Task: estimate the r2SCAN result for trigonal CrZnTeO6 [P-31c].
Answer: field gradient Vzz (Zn) -2.69 ×10²¹ V/m², field gradient's asymmetry (Zn) 0.94, quadrupole coupling size (Zn) 7.93 MHz, highest NQR line (Zn) 2.12 MHz, field gradient Vzz (Cr) -7.02 ×10²¹ V/m² and field gradient's asymmetry (Cr) 0.11

Q: What does r2SCAN give for hexagonal GaSc4C2As [P-6m2]?
A: The field gradient Vzz (Ga) is -21.3 ×10²¹ V/m², the field gradient's asymmetry (Ga) is 0.00, the quadrupole coupling size (Ga) is 88.2 MHz, the highest NQR line (Ga) is 44.1 MHz, the field gradient Vzz (C) is 0.32 ×10²¹ V/m² and the field gradient's asymmetry (C) is 0.00.

Task: estimate the r2SCAN result for monoclinic intermetallic La8CuZn2 [C2/m].
Answer: field gradient Vzz (Cu) 1.09 ×10²¹ V/m², field gradient's asymmetry (Cu) 0.54, quadrupole coupling size (Cu) 5.79 MHz, highest NQR line (Cu) 3.03 MHz, field gradient Vzz (Zn) -2.84 ×10²¹ V/m² and field gradient's asymmetry (Zn) 0.46

Task: estimate the r2SCAN result for orthorhombic intermetallic Au4ZnIn [Imma].
Answer: field gradient Vzz (Zn) 6.10 ×10²¹ V/m², field gradient's asymmetry (Zn) 0.44, quadrupole coupling size (Zn) 18.0 MHz, highest NQR line (Zn) 5.21 MHz, field gradient Vzz (In) 8.45 ×10²¹ V/m² and field gradient's asymmetry (In) 0.34

Q: What does r2SCAN+rVV10 give for monoclinic Hg2Rb2Te2Se [C2/m]?
A: The field gradient Vzz (Rb) is 4.98 ×10²¹ V/m², the field gradient's asymmetry (Rb) is 0.13, the quadrupole coupling size (Rb) is 16.1 MHz, the highest NQR line (Rb) is 8.06 MHz, the field gradient Vzz (Te) is 23.8 ×10²¹ V/m² and the field gradient's asymmetry (Te) is 0.72.

Task: estimate the r2SCAN+U result for 2H-CuFeO2 [P63/mmc].
Answer: field gradient Vzz (O) 3.04 ×10²¹ V/m², field gradient's asymmetry (O) 0.03, quadrupole coupling size (O) 1.88 MHz and highest NQR line (O) 0.564 MHz

Task: estimate the r2SCAN+U result for CrZrNbO6 [P42nm].
Answer: field gradient Vzz (Cr) 1.17 ×10²¹ V/m², field gradient's asymmetry (Cr) 0.38, quadrupole coupling size (Cr) 4.23 MHz, highest NQR line (Cr) 2.17 MHz, field gradient Vzz (Zr) 6.96 ×10²¹ V/m² and field gradient's asymmetry (Zr) 0.30

Task: estimate the r2SCAN result for antiperovskite InLu3N.
Answer: field gradient Vzz (Lu) -36.0 ×10²¹ V/m², field gradient's asymmetry (Lu) 0.00, quadrupole coupling size (Lu) 3037 MHz, highest NQR line (Lu) 651 MHz, field gradient Vzz (In) 0.00 ×10²¹ V/m² and field gradient Vzz (N) 0.00 ×10²¹ V/m²

Q: What does r2SCAN+rVV10 give for BaBeBr4 [Pnna]?
A: The field gradient Vzz (Ba) is 3.15 ×10²¹ V/m², the field gradient's asymmetry (Ba) is 0.55, the quadrupole coupling size (Ba) is 18.0 MHz, the highest NQR line (Ba) is 9.44 MHz, the field gradient Vzz (Be) is -0.054 ×10²¹ V/m² and the field gradient's asymmetry (Be) is 0.51.

Task: estimate the r2SCAN+rVV10 result for monoclinic CsAgCdCl4 (cesium silver cadmium chloride) [P2_1/m].
Answer: field gradient Vzz (Cd) 7.12 ×10²¹ V/m² and field gradient's asymmetry (Cd) 0.80

Task: estimate the r2SCAN result for tetragonal intermetallic TiNb14Al [P4/mmm].
Answer: field gradient Vzz (Ti) -0.05 ×10²¹ V/m², field gradient's asymmetry (Ti) 0.00, quadrupole coupling size (Ti) 0.321 MHz, highest NQR line (Ti) 0.069 MHz, field gradient Vzz (Al) -0.12 ×10²¹ V/m² and field gradient's asymmetry (Al) 0.00

Q: What does r2SCAN give for tetragonal Pt7YSb2P2 [I4/mmm]?
A: The field gradient Vzz (P) is -3.34 ×10²¹ V/m² and the field gradient's asymmetry (P) is 0.00.